Formula, Symmetry, System, Functional, Seebeck coefficient at 900 K (doping 1e+18 per cm³) [μV/K], Seebeck coefficient at 900 K (doping 1e+19 per cm³) [μV/K]
ordered Hg0.25Cd0.75Se, "P-43m, no. 215", conduction-band electrons, HSE06 + spin-orbit coupling, -333, -158